Task: estimate the vdW-DF-cx result for Ir2CuMg [#35].
Answer: DOS near EF (about ±0.4 eV) 0.748 states/eV per atom

Task: estimate the HSE06+D3 result for In2SiTe [I-42d].
Answer: formation energy from the elements -0.07 eV atom⁻¹

Q: What does r2SCAN+SOC give for Ir2Pt [#164]?
A: The volume is 14.6 Å³/atom.

Task: estimate the r2SCAN result for Th2Cu7Ga3 [#10].
Answer: elastic shear modulus 59 GPa and modulus of elasticity 154 GPa

Q: What does r2SCAN give for Sc4Cr2In3C3 [#15]?
A: The principal EFG component Vzz at the Cr site is 3.51 ×10²¹ V/m², the EFG asymmetry parameter η at the Cr site is 0.60, the unsigned quadrupole coupling constant (QCC) of Cr is 12.7 MHz and the highest pure quadrupole resonance frequency of chromium is 6.75 MHz.

Task: estimate the r2SCAN result for Ba2LaNbO6 [#12] (uniaxial [010] strain of -3%).
Answer: calculated minimum direct energy gap 3.717 eV

Q: What does r2SCAN give for Ag3CuO2 [#166]?
A: The hull distance is 84 meV per atom, the cohesive energy Ec is 3.29 eV atom⁻¹ and the theoretical density is 7.00 g/cm3.

Q: What does r2SCAN+U give for Fe3PaO8 [#8]?
A: The theoretical density is 6.22 g/cm3, the energy relative to competing phases is 171 meV per atom and the total DOS at the Fermi energy is 0.12 per eV per atom.

Task: estimate the r2SCAN result for the (001) surface of Fe5Ga2Si [I4/mmm].
Answer: surface energy γ 1.89 J/m2

Q: What does r2SCAN with HSE06 band edges give for Y vacancy in cubic Y2O3 [Ia-3] (site 8a at 0 0 0)?
A: The (2-/3-) defect level above the top of the valence band is 1.99 eV and the (2-/3-) defect level below the bottom of the conduction band is 3.66 eV.

Task: estimate the HSE06 result for Ca2LaNbO6 [#146] (P = 16 GPa).
Answer: calculated electronic band gap 5.34 eV

Task: estimate the HSE06 result for the B(Ga)–Mn(Ga) center in gallium(III) nitride (GaN).
Answer: pair binding energy ((B(Ga)–Mn(Ga))^{2+} formed from B(Ga)^{0} + Mn(Ga)^{2+}, energy cost of separating the pair) 0.41 eV, pair binding energy ((B(Ga)–Mn(Ga))^{1+} formed from B(Ga)^{0} + Mn(Ga)^{1+}, energy cost of separating the pair) 0.22 eV, pair binding energy ((B(Ga)–Mn(Ga))^{0} formed from B(Ga)^{0} + Mn(Ga)^{0}, energy cost of separating the pair) 0.21 eV and pair binding energy ((B(Ga)–Mn(Ga))^{1-} formed from B(Ga)^{0} + Mn(Ga)^{1-}, energy cost of separating the pair) 0.16 eV

Q: What does r2SCAN give for LaRhPtAl5 [Imm2]?
A: The L* is 79, the color coordinate a* is -1, the yellowness (b*) is 2 and the colour coordinate C* (CIELAB) is 2.

Q: What does r2SCAN give for Th3Te [#63]?
A: The volume is 31.2 Å³/atom.

Task: estimate the r2SCAN+rVV10 result for BaSrPd [C2/m].
Answer: unscreened free-electron (Drude) plasma energy 2.22 eV, minimum unscreened plasma energy over polarizations 2.11 eV, energy of the lowest plasmon mode 5.99 eV, negative of the ratio of the real to the imaginary part of the permittivity at 633 nm 0.33, solar absorptance αs (opaque) 49 % and fraction of daylight transmitted by a 10-nm-thick film 48 %

Task: estimate the HSE06 result for CeSnAsN [#166].
Answer: calculated electronic band gap 0.64 eV